HSE run on glassy O71.43Ta28.57, Re_Ta defect, mean over sites (remark: this method missed its lab check; a learned potential made the glass; only 1 of 6 sites gave a value) finished: ε_vert(-1→-2) − E_VBM = 5.07 eV, EC − Et, vertical transition -1 → -2 = -0.22 eV
HSE run on amorphous La2O3, Rh on La's site, mean over sites (remark: this method missed its lab check; a learned potential made the glass) finished: ε_vert(-1→0) − E_VBM = 1.11 eV, EC − Et, vertical transition -1 → 0 = 3.66 eV, ε_vert(-1→-2) − E_VBM = 4.04 eV, EC − Et, vertical transition -1 → -2 = 0.73 eV, ε_vert(-2→-1) − E_VBM = 1.79 eV, EC − Et, vertical transition -2 → -1 = 2.98 eV